Simulation summary

| Compound | Space group | Method | Magnetic moment [μB per atom] |
|---|---|---|---|
| CaIr3B2 | P6/mmm, no. 191 | DFT (PBE) | 0.0 |
| V3GeC | Cmcm, no. 63 | r2SCAN meta-GGA | 0.0 |
| PuB4 | P4/mbm | DFT (PBE) | 0.0 |
| Ca2CoO2Br2 | I4/mmm, no. 139 | r²SCAN+U+rVV10 | 0.0 |
| AgMn2BS4 | Pmn21, no. 31 | r2SCAN meta-GGA | 0.0 |
| LiMgIrSb | F-43m, no. 216 | r2SCAN meta-GGA | 0.0 |
| TlH3S2 | Pmc21, no. 26 | r²SCAN+rVV10 | 0.0 |
| Pt4Zn3Ge3Si2 | P-43m, no. 215 | r2SCAN meta-GGA | 0.0 |